DFT results

We ran PBEsol+D3(BJ) on NaSb3O4Br2 (space group Amm2) and found that its volume of the unit cell (20 atoms) is 338.9 Å³.
We ran r2SCAN+rVV10 on Tl2Hg3Se4 (space group C2/c) and found that its volume of the unit cell (36 atoms) is 997.9 Å³.
We ran EAM (force field) on Ag4Al3 intermetallic (space group Immm) (remark: doubtful: it relaxed to a cell whose proportions differ from the given one's by over 8%) and found that its volume of the unit cell (Z = 2) is 234.2 Å³.
We ran HSEsol on La2ZrScBiSb (space group Imm2) and found that its volume of the unit cell is 339.1 Å³, its number of formula units Z is 2 and its volume per atom is 28.26 Å³.
We ran SCAN on GeSi5 (space group I-4m2) and found that its volume of the unit cell is 244.9 Å³, its number of formula units Z is 2 and its volume per atom is 20.41 Å³.
We ran GGA-PBE on YTaGa6 intermetallic (space group I4mm) and found that its volume of the unit cell is 287.0 Å³, its number of formula units Z is 2 and its volume per atom is 17.94 Å³.
We ran MACE-MPA-0 (machine-learned potential) on barium lutetium oxide (Ba3Lu4O9) (space group R3) and found that its volume of the unit cell (hexagonal axes) is 787.7 Å³ and its number of atoms in the cell is 48.
When FeCo2 intermetallic (space group Fmmm) is calculated with r2SCAN meta-GGA, the volume of the unit cell is 134.6 Å³ and the number of atoms in the cell is 12.